r2SCAN+U run on rhombohedral La2CoCrO6 (#148) finished: magnetic moment = 0.30 Bohr magnetons per atom
HSE03 run on tetragonal CrMoN2 (#123), 6 GPa (remark: doubtful: the run may have ended in a false, metastable or unconverged electronic or spin state) finished: magnetic moment = 0.33 Bohr magnetons per atom
r2SCAN meta-GGA run on tetragonal Na2EuSiO4 (#121) finished: magnetic moment = 0.88 Bohr magnetons per atom
r2SCAN+U run on Na3U4O12 (R-3) finished: magnetic moment = 0.00 Bohr magnetons per atom